{"compound": "BiOBr/In2Se3-oct vdW heterojunction", "method": "HSE06 with r²SCAN's spin-orbit shift", "computed band gap of In2Se3-oct [eV]": 1.504, "computed band gap of BiOBr [eV]": 3.083}
{"compound": "MoTeSe on HfNCl", "method": "HSE06 with r²SCAN's spin-orbit shift", "computed band gap of HfNCl [eV]": 3.37, "computed band gap of MoTeSe [eV]": 1.59}
{"compound": "PtSTe on GeSe", "method": "HSE06 with r²SCAN's spin-orbit shift", "computed band gap of GeSe [eV]": 1.82, "computed band gap of PtSTe [eV]": 1.23}
{"compound": "CH on WTe2", "method": "HSE06 with r²SCAN's spin-orbit shift", "computed band gap of WTe2 [eV]": 1.14, "computed band gap of CH [eV]": 4.32}
{"compound": "InSe/HfS3 vdW heterojunction", "method": "HSE06 with r²SCAN's spin-orbit shift", "computed band gap of HfS3 [eV]": 1.94, "computed band gap of InSe [eV]": 2.39}
{"compound": "SrFI on GeS", "method": "HSE06 with r²SCAN's spin-orbit shift", "computed band gap of GeS [eV]": 2.38, "computed band gap of SrFI [eV]": 5.42}
{"compound": "MgI2/WTeS vdW heterojunction", "method": "HSE06 with r²SCAN's spin-orbit shift", "computed band gap of WTeS [eV]": 1.65, "computed band gap of MgI2 [eV]": 4.25}
{"compound": "BiTeCl/WSe2 vdW heterojunction", "method": "HSE06 with r²SCAN's spin-orbit shift", "remark": "unreliable, as it has next to no gap", "computed band gap of WSe2 [eV]": 1.72}